crystal; symmetry; method; remark; result
BiMoS; No. 12; r2SCAN+rVV10; -; "volume of the conventional unit cell (12 atoms) 263.0 Å³; volume per atom 21.92 Å³"
TiRh₂Ge₂; No. 69; PET-OMAD-S (machine-learned potential); -; "volume of the conventional unit cell 312.5 Å³; number of atoms in the cell 20"
ZrV2Mn; Immm; mBEEF; -; volume of the conventional unit cell (Z = 2) 116.0 Å³
Ni₅PtSnTe₂; No. 107; DFT-r2SCAN; -; volume of the conventional unit cell (18 atoms) 288.9 Å³
Na₃H₂Cl; No. 164; DFT-r2SCAN; -; "volume of the conventional unit cell (Z = 1) 101.9 Å³; volume per atom 16.98 Å³"
Ti₃InN; No. 63; DFT-r2SCAN; -; "volume of the conventional unit cell 300.0 Å³; number of formula units Z 4"
anticotunnite lithium sulfide; -; r2SCAN+D4; -; volume of the conventional unit cell (12 atoms) 170.8 Å³
orthorhombic CuGeO3; Pmma; CHGNet 0.3.0+D3(BJ) (machine-learned potential); not the ground state; volume of the conventional unit cell (Z = 2) 117.8 Å³